According to r2SCAN, NbGa3B2 (Amm2, no. 38) has a unit cell volume of 2254 Å³ and a number of formula units Z of 26.